* Mg5Ni2Ga12 (Cmmm): r²SCAN energy above hull 62 meV/atom, cohesive energy 2.90 eV/atom, states at Fermi level 0.30 per eV per atom, unenhanced Sommerfeld coefficient 13.5 mJ/(mol K²), density 5.61 g/cm³
* americium(III) iodide (AmI3) (Cmcm): r2SCAN+rVV10 energy above hull 0.0 meV/atom, cohesive energy 3.10 eV/atom, states at Fermi level 0.64 per eV per atom, unenhanced Sommerfeld coefficient 6.04 mJ/(mol K²), density 6.92 g/cm³, formation energy with spin-orbit coupling -1.360 eV/atom [observed: density 6.9 g/cm³ (orthorhombic, 298 K)]
* Ti4Ta2C3As3 (C2/c): r²SCAN energy above hull 7 meV/atom, cohesive energy 6.46 eV/atom, states at Fermi level 0.35 per eV per atom, unenhanced Sommerfeld coefficient 9.8 mJ/(mol K²), density 8.31 g/cm³, formation energy with spin-orbit coupling -0.949 eV/atom
* YSc3Sb4 (Cmmm): r2SCAN+rVV10 energy above hull 14 meV/atom, cohesive energy 4.71 eV/atom, states at Fermi level 0.14 per eV per atom, unenhanced Sommerfeld coefficient 2.64 mJ/(mol K²), density 5.62 g/cm³, formation energy with spin-orbit coupling -1.187 eV/atom
* Sc2ZrB6 (P6/mmm): r²SCAN energy above hull 2 meV/atom, cohesive energy 6.61 eV/atom, states at Fermi level 0.25 per eV per atom, unenhanced Sommerfeld coefficient 5.31 mJ/(mol K²), density 4.48 g/cm³
* Pd2Cu (I4/mmm): r²SCAN energy above hull 0.0 meV/atom, cohesive energy 4.11 eV/atom, states at Fermi level 0.96 per eV per atom, unenhanced Sommerfeld coefficient 6.81 mJ/(mol K²), density 11.07 g/cm³
* ordered Nb3In0.5Ga0.5 (R-3): r²SCAN energy above hull 48 meV/atom, cohesive energy 5.61 eV/atom, states at Fermi level 1.26 per eV per atom, unenhanced Sommerfeld coefficient 11.88 mJ/(mol K²), density 8.58 g/cm³
* La2Pt4GaSn3 (P-4m2): r²SCAN energy above hull 21 meV/atom, cohesive energy 5.31 eV/atom, states at Fermi level 0.50 per eV per atom, unenhanced Sommerfeld coefficient 11.9 mJ/(mol K²), density 11.2 g/cm³, formation energy with spin-orbit coupling -0.967 eV/atom
* PaTaMn2H6 (R-3m): r²SCAN energy above hull 18 meV/atom, cohesive energy 3.71 eV/atom, states at Fermi level 0.05 per eV per atom, unenhanced Sommerfeld coefficient 1.3 mJ/(mol K²), density 10.43 g/cm³, formation energy with spin-orbit coupling -0.234 eV/atom
* CaAu4ZnGa2 (R-3m): r²SCAN energy above hull 74 meV/atom, cohesive energy 3.26 eV/atom, states at Fermi level 0.29 per eV per atom, unenhanced Sommerfeld coefficient 5.44 mJ/(mol K²), density 11.31 g/cm³, formation energy with spin-orbit coupling -0.402 eV/atom
* Ca5Rh12Ga7 (R-3m): r²SCAN energy above hull 0.0 meV/atom, cohesive energy 4.68 eV/atom, states at Fermi level 0.55 per eV per atom, unenhanced Sommerfeld coefficient 31.2 mJ/(mol K²), density 7.74 g/cm³
* Mg2InAl (Pmmm): r²SCAN energy above hull 49 meV/atom, cohesive energy 2.40 eV/atom, states at Fermi level 0.36 per eV per atom, unenhanced Sommerfeld coefficient 3.40 mJ/(mol K²), density 3.81 g/cm³